rhombohedral titanium(IV) sulfide (No. 166) by HSE06+D3 -> unit cell volume (hexagonal axes) 177.4 Å³, number of atoms in the cell 9
SnGe3S4Se4 (P222) by r2SCAN+D3(BJ) -> cell volume V 341.2 Å³, number of atoms in the cell 12
monoclinic Mn2GeBr6 (No. 12) by rVV10 -> unit cell volume (Z = 2) 504.9 Å³
rhombohedral Mg3Au3Ge (No. 166) by PET-MAD-S 1.6 (machine-learned potential) -> cell volume (hexagonal axes, 21 atoms) 406.4 Å³, volume per atom 19.35 Å³
tetragonal Ba4AsP (No. 123) by DFT (LDA) -> cell volume (6 atoms) 214.8 Å³
monoclinic aluminium vanadate (No. 13) by DFT-r2SCAN -> unit-cell volume (Z = 2) 109.2 Å³, volume per atom 9.100 Å³
orthorhombic nickel germanide by PET-MAD-S 1.6 (machine-learned potential) -> unit cell volume (Z = 4) 106.4 Å³
wurtzite HgS (P63mc) by optB86b-vdW -> volume of the unit cell (4 atoms) 105.3 Å³